Computed values

We ran r2SCAN+U on CrP2O7 in P21 and found that its magnetic moment is 0.20 μ_B/atom.